DFT results

monoclinic AgHg<sub>2</sub>InSe<sub>4</sub> [Cm, #8], holes; r²SCAN + spin-orbit coupling (remark: The undoped crystal's own electrons and holes change the coefficient by 10 μV/K or more up to 10¹⁹ per cm³ at 300 K, up to 10²⁰ at 600 K and up to 10²⁰ at 900 K, and the second set's often at heavier doping and lower temperature too. Those values, of which some even have their sign reversed, hang on the gap, and on giving electrons and holes the same relaxation time. r2SCAN usually makes a gap too narrow. HSE06 gives these bands a gap of 0.23 eV); largest ratio of power factor to scattering time at 300 K 6.6 ×10¹⁰ W/(m K² s); largest ratio of power factor to scattering time at 600 K 15 ×10¹⁰ W/(m K² s); largest ratio of power factor to scattering time at 900 K 22 ×10¹⁰ W/(m K² s)
orthorhombic LiCaSb [Pnma, #62]; r²SCAN; electron DOS mass m<sub>de</sub> 1.0 mₑ; conduction band effective density of states N<sub>c</sub> at 300 K 2.7e+19 cm^-3; ΔE to next CB 0.00 eV; hole effective mass 0.31 mₑ; density-of-states mass m<sub>d</sub>* for holes 0.37 mₑ; effective density of states for holes at T = 300 K 5.5e+18 cm^-3